Simulation summary

DFT-r2SCAN run on ordered Sr0.5Ca0.5Br in R-3m finished: electronic density of states near the Fermi level (within about 0.2 eV) = 0.569 states/eV per atom, mean Fermi velocity ⟨vF⟩ = 3.142 10⁵ m/s
DFT-r2SCAN run on Sc5Ga3 (110) surface in C2/m, outermost layer 2 Sc, subsurface Sc finished: WF = 3.29 eV